Calculated properties

| Crystal | Symmetry | Theory | Width of the photon-energy range with hyperbolic dispersion [eV] | Interband ε<sub>2</sub> averaged over 800–2500 nm |
|---|---|---|---|---|
| Ni<sub>2</sub>MgAs | No. 63 | r²SCAN | 0.00 | 26 |
| BaSr2Zn4 | Immm | r²SCAN | 0.00 | 39 |
| Au<sub>5</sub>Sc<sub>6</sub> | No. 71 | r²SCAN | 0.00 | 40 |
| Sr3Ca3Au4 | Amm2 | r²SCAN | 0.00 | 38 |